## Bi2O2Se (I4/mmm)
LDA results
lowest zone-center optical phonon frequency (negative if imaginary): 41.75 cm-1

## InAl3AsSb3 (Cm), +3% biaxial strain in the (001) plane
SevenNet-0 (machine-learned potential) results
lowest zone-center optical phonon frequency (negative if imaginary): 49.36 cm-1

## BaSrSbCl (R3m, No. 160)
PET-MAD-S 1.6 (machine-learned potential) results
lowest zone-center optical phonon frequency (negative if imaginary): 68.40 cm-1

## SrPtAgGe2 (strontium platinum silver germanide) (I-4m2, No. 119)
PBEsol results
lowest zone-center optical phonon frequency (negative if imaginary): 29.76 cm-1

## InAl3P3Sb (Pmm2)
PET-OMAD-S (machine-learned potential) results
lowest zone-center optical phonon frequency (negative if imaginary): 61.73 cm-1

## intermetallic Y3PdGa2 (P4/mmm, No. 123)
HSE06 results
lowest zone-center optical phonon frequency (negative if imaginary): 73.27 cm-1

## intermetallic Au3Sn (Pmmn, No. 59)
PBEsol results
lowest zone-center optical phonon frequency (negative if imaginary): 33.97 cm-1

## intermetallic HfIrPtNi (Pmmm, No. 47)
MACE-MPA-0 (machine-learned potential) results
lowest zone-center optical phonon frequency (negative if imaginary): 115.0 cm-1

## HfPdCuGa2 (I-4m2), on the lattice of HfPdCuSi2
r²SCAN results
lowest zone-center optical phonon frequency (negative if imaginary): 105.4 cm-1

## PbRuTeO6 (P312, No. 149), at 10 GPa
PBEsol results
lowest zone-center optical phonon frequency (negative if imaginary): 85.09 cm-1

## Sr3Si5 (strontium silicide) (P-62m, No. 189)
HSE06 results
lowest zone-center optical phonon frequency (negative if imaginary): 109.8 cm-1

## ordered CdS0.25Se0.75 (Pm, No. 6), +1.6% biaxial strain in the (001) plane
PET-OMat-S (machine-learned potential) results
lowest zone-center optical phonon frequency (negative if imaginary): 37.13 cm-1

## AcGaF6 (actinium gallium fluoride) (R-3m, No. 166)
r²SCAN results
lowest zone-center optical phonon frequency (negative if imaginary): -58.28 cm-1

## KCdIrH6 (potassium cadmium iridium hydride) (F-43m, No. 216)
PBEsol results
lowest zone-center optical phonon frequency (negative if imaginary): 30.40 cm-1
one-third of the trace of the high-frequency dielectric tensor: 5.231
direction-averaged n(0): 2.287
n_e − n_o: 0.000

## intermetallic Sr2Au (Cmce, No. 64), on the lattice of Ba2Au
AM05 results
remark: doubtful: it relaxed to a cell whose proportions differ from the given one's by over 8%
lowest zone-center optical phonon frequency (negative if imaginary): 14.68 cm-1

## AsSeCl (C2/m, No. 12), at 4 GPa
LDA results
lowest zone-center optical phonon frequency (negative if imaginary): 76.88 cm-1

## intermetallic Ag4RhCu (I422, No. 97), on the lattice of Mg4RhCu
PBEsol results
lowest zone-center optical phonon frequency (negative if imaginary): 27.87 cm-1

## TiTa2Mo (F-43m)
PET-OMat-S (machine-learned potential) results
lowest zone-center optical phonon frequency (negative if imaginary): 112.1 cm-1

## L12 TaRh3 (Pm-3m, No. 221), +1.2% uniaxial strain along [001]
HSE06 results
lowest zone-center optical phonon frequency (negative if imaginary): 120.8 cm-1

## intermetallic MgRhNiIn (F-43m, No. 216)
r²SCAN results
lowest zone-center optical phonon frequency (negative if imaginary): 149.4 cm-1

## Na2SiSeO6 (R3, No. 146), +2.25% biaxial strain in the (11-20) plane
PBEsol results
lowest zone-center optical phonon frequency (negative if imaginary): 179.1 cm-1
one-third of the trace of the high-frequency dielectric tensor: 3.316
direction-averaged n(0): 1.821

## SrAgSCl (P4/nmm, No. 129)
PET-OMAD-S (machine-learned potential) results
lowest zone-center optical phonon frequency (negative if imaginary): 41.52 cm-1

## B3As2Sb (I-4m2, No. 119), at 5 GPa
PBEsol results
lowest zone-center optical phonon frequency (negative if imaginary): 131.8 cm-1
isotropic average of the lattice thermal conductivity tensor at 300 K: 311.6 W/(m K)
lattice contribution to the thermal conductivity normal to the c axis at 300 K: 374.4 W/(m K)
directionally averaged lattice thermal conductivity at 300 K without isotope scattering: 368.1 W/(m K)

## CaNi4O8 (calcium nickel oxide) (R-3m, No. 166), -0.5% uniaxial strain along [0001]
PBEsol results
lowest zone-center optical phonon frequency (negative if imaginary): 139.2 cm-1

## Zr4W (I4/m)
r²SCAN results
lowest zone-center optical phonon frequency (negative if imaginary): 77.39 cm-1

## Sr4Zr3PbO12 (strontium zirconium lead oxide) (Im-3m, No. 229)
r²SCAN results
lowest zone-center optical phonon frequency (negative if imaginary): -172.7 cm-1
one-third of the trace of the high-frequency dielectric tensor: 4.265
direction-averaged n(0): 2.065
n_e − n_o: 0.000

## Sc2CH2 (P-3m1, No. 164), -0.5% biaxial strain in the (0001) plane
PBEsol results
lowest zone-center optical phonon frequency (negative if imaginary): 222.7 cm-1

## SiBr2Cl (C2/m, No. 12)
r2SCAN+D3(BJ) results
lowest zone-center optical phonon frequency (negative if imaginary): 22.47 cm-1

## TlAs2 (thallium arsenide) (P6/mmm, No. 191)
LDA results
lowest zone-center optical phonon frequency (negative if imaginary): 53.56 cm-1

## WOBr3 (C2/m), -2% uniaxial strain along [100]
rVV10 results
lowest zone-center optical phonon frequency (negative if imaginary): 36.77 cm-1

## BS (P-3m1, No. 164)
HSE06+D3 results
lowest zone-center optical phonon frequency (negative if imaginary): 209.9 cm-1

## Bi4P2Se3 (P-3m1)
PET-MAD-S 1.6+D3(BJ) (machine-learned potential) results
lowest zone-center optical phonon frequency (negative if imaginary): 20.89 cm-1